CsYIn2I6 (space group #146) by r2SCAN+rVV10 -> calculated E_gap 2.3 eV
ordered Hg0.5Zn0.5C2N2S2 (space group #1), As dopant on a S site (As_S), substitution level 1/8 by HSE06 -> calculated widest gap in the density of states around E_F 1.970 eV, calculated HOMO-LUMO energy gap ΔE_HL 1.970 eV, net spin magnetization integrated over the cell 1 μB, largest local magnetic moment (spin contribution) 0.409 μB